DFT results

## Ca<sub>3</sub>MgO (space group Pm-3m, #221)
PET-OMAD-S (machine-learned potential) results
lowest q = 0 optical phonon frequency ν<sub>opt</sub> (minus sign if imaginary): 155.5 cm^-1
linear CTE α<sub>avg</sub> (300 K): 27.53 10⁻⁶/K
overall Grueneisen parameter (T = 300 K): 2.188
C<sub>p</sub> at 300 K: 123.60 J/(mol K)
298.15 K entropy: 158.95 J/(mol K)

## MgScIrNi (space group F-43m)
DFT (PBEsol) results
lowest q = 0 optical phonon frequency ν<sub>opt</sub> (minus sign if imaginary): 141.0 cm^-1
linear CTE α<sub>avg</sub> (300 K): 10.84 10⁻⁶/K
overall Grueneisen parameter (T = 300 K): 1.749
C<sub>p</sub> at 300 K: 94.60 J/(mol K)
298.15 K entropy: 124.36 J/(mol K)

## Cd<sub>2</sub>Ir (space group Fm-3m, #225)
DFT (PBEsol) results
lowest q = 0 optical phonon frequency ν<sub>opt</sub> (minus sign if imaginary): 138.2 cm^-1
linear CTE α<sub>avg</sub> (300 K): 9.975 10⁻⁶/K
overall Grueneisen parameter (T = 300 K): 1.664
C<sub>p</sub> at 300 K: 74.76 J/(mol K)
298.15 K entropy: 129.42 J/(mol K)

## Al<sub>2</sub>RuZr (space group F-43m, #216)
r2SCAN meta-GGA results
lowest q = 0 optical phonon frequency ν<sub>opt</sub> (minus sign if imaginary): 165.8 cm^-1
linear CTE α<sub>avg</sub> (300 K): 9.489 10⁻⁶/K
overall Grueneisen parameter (T = 300 K): 1.945
C<sub>p</sub> at 300 K: 91.08 J/(mol K)
298.15 K entropy: 107.92 J/(mol K)